Computed values

| compound | space group | functional | remark | result |
|---|---|---|---|---|
| tin chloride (SnCl₄) | #13 | SevenNet-0+D3(BJ) (machine-learned potential) | - | unit cell volume 269.0 Å³; number of atoms in the cell 10 |
| Ga₂In₂BAs₅ | #8 | HSE | - | unit cell volume (20 atoms) 454.3 Å³; volume per atom 22.71 Å³ |
| barium aluminum silicide (BaAl₂Si₂) | #139 | TM | - | unit cell volume 212.2 Å³; number of atoms in the cell 10 |
| Sr2FeTaO6 | Fm-3m | r²SCAN | not the ground state | unit cell volume 503.3 Å³; number of atoms in the cell 40 |
| strontium copper manganese oxide (SrCu₃Mn₄O₁₂) | #204 | r²SCAN+U | - | unit cell volume (40 atoms) 380.4 Å³ |
| Hg₃STe₂ | #119 | Stillinger-Weber (force field) | - | unit cell volume 367.0 Å³; number of formula units Z 2 |
| Tl4SI2 | Pbam | r²SCAN+rVV10 | - | unit cell volume (14 atoms) 514.9 Å³ |
| V6N5 | Cmmm | r²SCAN | - | unit cell volume 207.7 Å³; number of formula units Z 2 |